With r2SCAN, we obtain for HfTi4Fe5 in P4/mmm a number of electrons in occupied 5d states per Hf atom of 3.2, an occupied Hf 5d band centre relative to EF of -2.90 eV, a number of electrons in occupied 3d states per Ti atom of 2.9, an occupied Ti 3d band centre relative to EF of -2.43 eV, a number of electrons in occupied 3d states per Fe atom of 7.0 and an occupied Fe 3d band centre relative to EF of -2.05 eV. Calculations on BaIn2F8 in C2/m with r2SCAN yield a number of electrons in occupied 2p states per F atom of 5.7 and a centroid of the occupied F 2p PDOS (E_VBM = 0) of -1.64 eV. Calculations on FrAuSn2 in Cmcm with r2SCAN yield a number of electrons in occupied 5d states per Au atom of 9.6, an occupied Au 5d band centre relative to EF of -5.02 eV, a number of electrons in occupied 5s states per Sn atom of 1.7, an occupied Sn 5s band centre relative to EF of -6.91 eV, a number of electrons in occupied 5p states per Sn atom of 2.8 and an occupied Sn 5p band centre relative to EF of -2.67 eV. Calculations on Ca2Pd4GeSi3 in P-4m2 with r2SCAN yield a number of electrons in occupied 4d states per Pd atom of 9.3, an occupied Pd 4d band centre relative to EF of -4.02 eV, a number of electrons in occupied 4s states per Ge atom of 1.5, an occupied Ge 4s band centre relative to EF of -8.89 eV, a number of electrons in occupied 4p states per Ge atom of 3.0 and an occupied Ge 4p band centre relative to EF of -3.48 eV. Calculations on Mn2Fe in P-62m with r2SCAN yield a number of electrons in occupied 3d states per Mn atom of 5.7, an occupied Mn 3d band centre relative to EF of -2.13 eV, a number of electrons in occupied 3d states per Fe atom of 6.8 and an occupied Fe 3d band centre relative to EF of -2.27 eV. Calculations on ZrPd7As2 in I4/mmm with r2SCAN yield a number of electrons in occupied 4d states per Zr atom of 2.7, an occupied Zr 4d band centre relative to EF of -3.52 eV, a number of electrons in occupied 4d states per Pd atom of 9.2, an occupied Pd 4d band centre relative to EF of -3.57 eV, a number of electrons in occupied 4s states per As atom of 1.6 and an occupied As 4s band centre relative to EF of -12.24 eV. With r2SCAN, we obtain for HfFeCo2B in P4/mmm a number of electrons in occupied 5d states per Hf atom of 3.0, an occupied Hf 5d band centre relative to EF of -3.20 eV, a number of electrons in occupied 3d states per Fe atom of 6.9, an occupied Fe 3d band centre relative to EF of -2.38 eV, a number of electrons in occupied 3d states per Co atom of 7.9 and an occupied Co 3d band centre relative to EF of -2.43 eV. With r²SCAN+rVV10, we obtain for YSb4Te7 in P-3m1 a number of electrons in occupied 4d states per Y atom of 1.9, a number of electrons in occupied 5s states per Sb atom of 1.9, an occupied Sb 5s band centre relative to EF of -9.73 eV, a number of electrons in occupied 5p states per Sb atom of 2.8, a number of electrons in occupied 5s states per Te atom of 1.8 and an occupied Te 5s band centre relative to EF of -12.03 eV. Calculations on Nb4Mn2In5 in P2/m with r2SCAN yield a number of electrons in occupied 5p states per In atom of 2.1 and an occupied In 5p band centre relative to EF of -3.39 eV. With r²SCAN+U, we obtain for Ti2VO6 in P42/mnm a number of electrons in occupied 3d states per Ti atom of 1.8, a centroid of the occupied Ti 3d PDOS (E_VBM = 0) of -4.27 eV, a number of electrons in occupied 3d states per V atom of 2.9, a centroid of the occupied V 3d PDOS (E_VBM = 0) of -3.31 eV, a number of electrons in occupied 2p states per O atom of 4.9 and a centroid of the occupied O 2p PDOS (E_VBM = 0) of -3.46 eV. Calculations on Ga3PTe3 in Cm with r²SCAN+rVV10 yield a number of electrons in occupied 4s states per Ga atom of 1.1, a centroid of the occupied Ga 4s PDOS (E_VBM = 0) of -7.95 eV, a number of electrons in occupied 4p states per Ga atom of 1.9, a number of electrons in occupied 3p states per P atom of 3.7, a centroid of the occupied P 3p PDOS (E_VBM = 0) of -4.34 eV and a number of electrons in occupied 5s states per Te atom of 1.7. With r²SCAN+rVV10, we obtain for Ba2ZnBi3 in Pmm2 a number of electrons in occupied 6p states per Bi atom of 4.1 and an occupied Bi 6p band centre relative to EF of -2.25 eV. Calculations on Ag5Au6Sn in Immm with r2SCAN yield a number of electrons in occupied 4d states per Ag atom of 9.9, an occupied Ag 4d band centre relative to EF of -4.68 eV, a number of electrons in occupied 5d states per Au atom of 9.8, an occupied Au 5d band centre relative to EF of -4.45 eV, a number of electrons in occupied 5s states per Sn atom of 1.7 and an occupied Sn 5s band centre relative to EF of -7.51 eV. Calculations on YBO2Te in Cmc21 with r2SCAN yield a number of electrons in occupied 4d states per Y atom of 1.5, a centroid of the occupied Y 4d PDOS (E_VBM = 0) of -3.65 eV, a number of electrons in occupied 2p states per B atom of 1.0, a centroid of the occupied B 2p PDOS (E_VBM = 0) of -8.08 eV, a number of electrons in occupied 2p states per O atom of 4.7 and a centroid of the occupied O 2p PDOS (E_VBM = 0) of -6.19 eV. With r2SCAN, we obtain for CuScSnSe3 in Cmcm a number of electrons in occupied 3d states per Cu atom of 9.7, a centroid of the occupied Cu 3d PDOS (E_VBM = 0) of -2.31 eV, a number of electrons in occupied 3d states per Sc atom of 1.7, a number of electrons in occupied 5s states per Sn atom of 1.9, a centroid of the occupied Sn 5s PDOS (E_VBM = 0) of -6.11 eV and a number of electrons in occupied 5p states per Sn atom of 1.6. Calculations on Na4Ra3Sb4 in Immm with r²SCAN+rVV10 yield a number of electrons in occupied 5s states per Sb atom of 1.8, a centroid of the occupied Sb 5s PDOS (E_VBM = 0) of -8.23 eV, a number of electrons in occupied 5p states per Sb atom of 4.6 and a centroid of the occupied Sb 5p PDOS (E_VBM = 0) of -1.40 eV. Calculations on YI2F in Immm with r²SCAN+rVV10 yield a number of electrons in occupied 4d states per Y atom of 1.4, a centroid of the occupied Y 4d PDOS (E_VBM = 0) of -3.24 eV, a number of electrons in occupied 5p states per I atom of 5.3, a centroid of the occupied I 5p PDOS (E_VBM = 0) of -1.39 eV, a number of electrons in occupied 2p states per F atom of 5.6 and a centroid of the occupied F 2p PDOS (E_VBM = 0) of -5.01 eV. Calculations on C30H32N2 in P-1 with r²SCAN+rVV10 yield a number of electrons in occupied 2p states per C atom of 2.9, a centroid of the occupied C 2p PDOS (E_VBM = 0) of -4.82 eV, a number of electrons in occupied 1s states per H atom of 0.7, a centroid of the occupied H 1s PDOS (E_VBM = 0) of -5.60 eV, a number of electrons in occupied 2p states per N atom of 3.3 and a centroid of the occupied N 2p PDOS (E_VBM = 0) of -3.54 eV. With r2SCAN, we obtain for Cr4CoIr3 in I4/mmm a number of electrons in occupied 3d states per Cr atom of 5.0, an occupied Cr 3d band centre relative to EF of -2.02 eV, a number of electrons in occupied 3d states per Co atom of 7.8, an occupied Co 3d band centre relative to EF of -1.91 eV, a number of electrons in occupied 5d states per Ir atom of 7.9 and an occupied Ir 5d band centre relative to EF of -3.34 eV. Calculations on BaGdAgTe2Se in Cmcm with r²SCAN+rVV10 yield a number of electrons in occupied 4d states per Ag atom of 9.8, a centroid of the occupied Ag 4d PDOS (E_VBM = 0) of -4.14 eV, a number of electrons in occupied 5p states per Ba atom of 6.0, a centroid of the occupied Ba 5p PDOS (E_VBM = 0) of -13.23 eV, a number of electrons in occupied 5d states per Gd atom of 1.9 and a number of electrons in occupied 4f states per Gd atom of 7.1. With r²SCAN+rVV10, we obtain for La6ZnSb2 in P-62m a number of electrons in occupied 5s states per Sb atom of 1.5, an occupied Sb 5s band centre relative to EF of -9.35 eV, a number of electrons in occupied 5p states per Sb atom of 3.7 and an occupied Sb 5p band centre relative to EF of -2.68 eV. With r2SCAN, we obtain for Pt2Cu3Zn in P21/m a number of electrons in occupied 5d states per Pt atom of 9.3, an occupied Pt 5d band centre relative to EF of -3.28 eV, a number of electrons in occupied 3d states per Cu atom of 9.8, an occupied Cu 3d band centre relative to EF of -2.73 eV, a number of electrons in occupied 3d states per Zn atom of 10 and an occupied Zn 3d band centre relative to EF of -7.45 eV. With r2SCAN, we obtain for SrRh2PdGa4 in R-3m a number of electrons in occupied 4p states per Ga atom of 2.2 and an occupied Ga 4p band centre relative to EF of -3.35 eV. With r2SCAN, we obtain for Ti2NiGe2 in C2/m a number of electrons in occupied 3d states per Ti atom of 3.0, an occupied Ti 3d band centre relative to EF of -1.84 eV, a number of electrons in occupied 3d states per Ni atom of 8.9, an occupied Ni 3d band centre relative to EF of -2.53 eV, a number of electrons in occupied 4s states per Ge atom of 1.4 and an occupied Ge 4s band centre relative to EF of -9.56 eV.